- monoclinic Ca2Ge3O8 (C2/m), N incorporated on the O sublattice (N_O), most favourable growth environment for this defect, position 4i, (x, y, z) = (0.1, 0, 0.4): r²SCAN with HSE06 band edges (remark: further charges may be stable) formation energy with the Fermi level at midgap 2.72 eV
- orthorhombic magnesium zinc oxide MgZn2O3 (Imm2), Mg vacancy (V_Mg), in the growth limit that most favours this defect: r²SCAN with HSE06 band edges (remark: further charges may be stable) formation energy with the Fermi level at midgap 3.73 eV
- zinc-blende InAs, Sr incorporated on the In sublattice (Sr_In), in the growth limit that most favours this defect: r²SCAN+rVV10 with HSE06 band edges formation energy with the Fermi level at midgap 2.25 eV
- tetragonal gold chloride AuCl (I41/amd), Cl vacancy (V_Cl), reservoirs: phases into which the host would decompose: r²SCAN+rVV10 with HSE06 band edges formation energy with the Fermi level at midgap 1.75 eV
- monoclinic copper niobium oxide CuNbO3 (P21/c), H interstitial defect (H_i), in the growth limit that most favours this defect: r²SCAN with HSE06 band edges formation energy with the Fermi level at midgap 0.77 eV
- Sr2Zr7O16 (R-3), Zr vacancy, site 18f at 0.0 0.37 0.89, in the growth that favours it most: r²SCAN with HSE06 band edges formation energy with the Fermi level at midgap 2.28 eV
- monoclinic silver phosphide Ag2P3 (C2/m), P vacancy (V_P), Wyckoff position 8j (0.17, 0.38, 0.68), chemical potential limit giving the lowest defect formation energy: r²SCAN with HSE06 band edges formation energy with the Fermi level at midgap 1.78 eV
- triclinic Bi3SbO7 (P-1), N incorporated on the O sublattice (N_O), most favourable growth environment for this defect, position 2i, (x, y, z) = (0.09, 0.93, 0.27): r²SCAN with HSE06 band edges formation energy with the Fermi level at midgap 2.42 eV
- tetragonal HfSiO4 (I41/amd), Hf self-interstitial (Hf_i), in the growth limit that most favours this defect: r²SCAN with HSE06 band edges formation energy with the Fermi level at midgap 5.66 eV
- orthorhombic BaLaAgSe2S (Cmcm), Sr incorporated on the Ag sublattice (Sr_Ag), in the growth limit that most favours this defect: r²SCAN+rVV10 with HSE06 band edges formation energy with the Fermi level at midgap 2.71 eV
- hexagonal calcium copper arsenide CaCuAs (P63/mmc), Tb incorporated on the Ca sublattice (Tb_Ca), in the growth limit that most favours this defect: r²SCAN with HSE06 band edges formation energy with the Fermi level at midgap 1.05 eV
- triclinic La2Si2O7 (P1), Sm incorporated on the La sublattice (Sm_La), Wyck. 1a, frac. coords. 0.06 0.53 0.48, most defect-favoring growth limit: r²SCAN with HSE06 band edges formation energy with the Fermi level at midgap 0.02 eV
- perovskite BaZrS3 (Pnma), N incorporated on the S sublattice (N_S), Wyckoff position 4c at (0.5, 0.25, 0.56), growth conditions giving the defect its lowest formation energy: r²SCAN+rVV10 with HSE06 band edges formation energy with the Fermi level at midgap 2.12 eV
- monoclinic Ca5SeS4 (C2/m), Ca vacancy (V_Ca), Wyck. 2a, frac. coords. 0 0 0, most defect-favoring growth limit: r²SCAN with HSE06 band edges formation energy with the Fermi level at midgap 1.07 eV
- orthorhombic InAsS3 (Pnma), As vacancy (V_As), in the growth limit that most favours this defect: r²SCAN+rVV10 with HSE06 band edges (remark: further charges may be stable) formation energy with the Fermi level at midgap 0.76 eV
- α-Sr3(PO4)2 (R-3m), O vacancy, site 18h at 0.16 0.84 0.57, in the growth that favours it most: r²SCAN with HSE06 band edges (remark: further charges may be stable) formation energy with the Fermi level at midgap 1.01 eV